Calculated properties

[r²SCAN] Ag2HgSnTeS3 in P1: cell volume V = 214.5 Å³, number of formula units Z = 1
[SevenNet-0+D3(BJ) (machine-learned potential)] LaScAl₂O₆ in R32: conventional cell volume (hexagonal axes, Z = 3) = 308.2 Å³
[r²SCAN+rVV10] Cu3AlP2 in R-3m: volume of the unit cell (hexagonal axes, Z = 3) = 260.3 Å³, volume per atom = 14.46 Å³
[r²SCAN+U] MgW₃O₈ in P2/m: unit-cell volume = 136.3 Å³, number of atoms in the cell = 12, volume per atom = 11.36 Å³
[PET-OMat-S+D3(BJ) (machine-learned potential)] W₃Se₄STe in P1: unit cell volume (Z = 1) = 184.2 Å³
[GGA-PBEsol] K2SrZn2S4 in C2/m: volume of the conventional unit cell = 444.0 Å³, number of atoms in the cell = 18
[r²SCAN] Ca₉Ge₅ in P6₃/m: unit cell volume (28 atoms) = 771.7 Å³
[r²SCAN+D4] Sc₄Se₃SCl₄ in P2₁/m: unit-cell volume (24 atoms) = 589.0 Å³, volume per atom = 24.54 Å³
[LAK] Al₅Zn in P6̄m2: unit cell volume = 95.06 Å³, number of atoms in the cell = 6, volume per atom = 15.84 Å³
[BEEF-vdW] Ti₃Ru in Immm: unit cell volume = 126.3 Å³, number of formula units Z = 2, volume per atom = 15.79 Å³
[LDA] TaNi₂ in Fd3̄m: unit-cell volume = 292.3 Å³, number of formula units Z = 8, volume per atom = 12.18 Å³
[r²SCAN] MnCoZn₂ in I4/mmm: volume of the unit cell = 102.6 Å³, number of formula units Z = 2, volume per atom = 12.82 Å³
[SevenNet-l3i5 (machine-learned potential)] Mg3Y3PtCu2 in P-62m: volume of the unit cell = 194.1 Å³, number of atoms in the cell = 9
[rVV10] tin monoxide in Pmn2₁: volume of the unit cell (4 atoms) = 78.89 Å³
[GGA-PBEsol] CuAg₃Hg₂Si₂S₈ in P1: unit-cell volume (16 atoms) = 334.4 Å³
[GGA-PBE] HfTaNbC₃ in P3m1: volume of the conventional unit cell = 69.86 Å³, number of formula units Z = 1
[MACE-MPA-0 (machine-learned potential)] Ge₆SnSSe₆ in R3m: cell volume (hexagonal axes, Z = 3) = 1001 Å³
[GGA-PBE] D023 hafnium trialuminide in I4/mmm: volume of the unit cell = 274.9 Å³, number of atoms in the cell = 16
[PBE+D4] BiSb3Se2Te3S in Cm: unit cell volume = 588.6 Å³, number of formula units Z = 2, volume per atom = 29.43 Å³
[r²SCAN] Ca₂PtAu in Amm2: volume of the conventional unit cell = 191.2 Å³, number of atoms in the cell = 8
[GGA-PBEsol] Ga₄BSb₅ in Imm2: volume of the unit cell (Z = 2) = 521.4 Å³, volume per atom = 26.07 Å³
[GGA-PBE] Hf₂CN in C2/m: unit cell volume = 195.0 Å³, number of formula units Z = 4, volume per atom = 12.19 Å³
[r²SCAN] 2H-aluminum nitride: unit cell volume (4 atoms) = 41.60 Å³, volume per atom = 10.40 Å³
[GGA-PBE] CsRbTeI₆ in F4̄3m: unit-cell volume = 1726 Å³, number of formula units Z = 4, volume per atom = 47.96 Å³
[r²SCAN] ZnCdGaAl₃O₈ in R3m: volume of the conventional unit cell (hexagonal axes) = 428.5 Å³, number of formula units Z = 3
[GFN1-xTB (tight binding)] copper in Fm3̄m: unit-cell volume = 55.91 Å³, number of atoms in the cell = 4
[GGA-PBEsol] KCrAs₂S₇ in C2: unit cell volume (Z = 2) = 544.5 Å³, volume per atom = 24.75 Å³
[r²SCAN] Ir2NiGa in P4/mmm: unit cell volume = 52.14 Å³, number of atoms in the cell = 4
[GGA-PBEsol] BiPd in P63/mmc: volume of the conventional unit cell = 88.39 Å³, number of formula units Z = 2
[r²SCAN+rVV10] PtAu2Zn in I-4m2: cell volume = 126.8 Å³, number of formula units Z = 2, volume per atom = 15.85 Å³
[r²SCAN] W₃Ge₄ in I4/mmm: volume of the conventional unit cell (14 atoms) = 211.8 Å³
[GGA-PBEsol] MgHf₃S₆ in C2/m: unit-cell volume = 399.8 Å³, number of formula units Z = 2, volume per atom = 19.99 Å³